Q: What does r²SCAN+rVV10 shifted to the HSE06 gap give for HAs2PO6 in P21/c?
A: The direct absorption onset at α = 1 μm⁻¹ is 5.72 eV, the calculated optical absorption onset relative to Eg is 0.28 eV, the direct absorption onset at α = 10 μm⁻¹ is 5.85 eV, the α at 589 nm (direct transitions only) is 0.00 per μm and the maximum theoretical PV efficiency for a 0.5-micrometer-thick absorber (direct absorption only) is 0.0 %.